Calculated properties

Task: estimate the HISS result for Zn4Mo (Im-3m) (remark: another spin order may be lower).
Answer: total spin moment 4.00 μB/formula unit

Task: estimate the r2SCAN+rVV10 result for Ba2PdH4 (P1).
Answer: total spin moment 0.00 μB/formula unit

Q: What does DFT (r2SCAN) give for CsAc2Te3 (P-3m1)?
A: The total spin moment is 0.00 μB/formula unit.

Q: What does r2SCAN+rVV10 give for CdMnSe2 (Pna21)?
A: The total spin moment is 0.00 μB/formula unit.

Task: estimate the HSEsol result for RuCo4Rh3 (Cm) (remark: another spin order may be lower).
Answer: total spin moment 12.47 μB/formula unit

Q: What does DFT (LDA) give for AuNiRu4 (P4/mmm) (remark: doubtful)?
A: The total spin moment is 0.00 μB/formula unit.

Q: What does DFT (r2SCAN) give for ScSiO3 (Fd-3m)?
A: The total spin moment is 0.00 μB/formula unit.

Q: What does DFT (r2SCAN) give for Ac2MnO4 (I4/mmm) (remark: other calculations of this phase find no net moment)?
A: The total spin moment is 4.77 μB/formula unit.

Task: estimate the r2SCAN+U result for Co7MgB16O32 (C2).
Answer: total spin moment 3.00 μB/formula unit

Task: estimate the r2SCAN+U+rVV10 result for PdNiF2 (R-3m).
Answer: total spin moment 0.00 μB/formula unit

Q: What does r2SCAN+SOC give for Al5Co4Pt (P4/m) (remark: another spin order may be lower)?
A: The total spin moment is 1.90 μB/formula unit.

Q: What does r2SCANh give for TeSe (P3121)?
A: The total spin moment is 0.00 μB/formula unit.